First-principles data

monoclinic N6Zn (C2), p-type carriers / r2SCAN + SOC / highest power factor over relaxation time (with a coefficient of at least 100 microvolt per K, 300 K): 7.1 ×10¹⁰ W/(m K² s)